crystal, space group, method, result
Sc3NiSi2 (scandium nickel silicide), Pnma, r2SCAN, cell volume (Z = 4) 433.9 Å³
IrPdCoNiSi2, Pmm2, HSE06, cell volume 72.98 Å³; number of atoms in the cell 6
Cd2HgSeTe2, I-4m2, WC, cell volume 385.3 Å³; number of atoms in the cell 12
CdZnSb4, F222, r2SCAN, cell volume (24 atoms) 718.1 Å³